{"formula": "Tl₆Te₃S", "sg": "C2/m, no. 12", "xc": "r2SCAN+rVV10", "Re εr at 633 nm wavelength": 19, "imaginary part of the dielectric constant at a wavelength of 633 nm": 18}
{"formula": "Sr2Zn7", "sg": "R-3m", "xc": "r2SCAN meta-GGA", "Re εr at 633 nm wavelength": -13, "imaginary part of the dielectric constant at a wavelength of 633 nm": 15}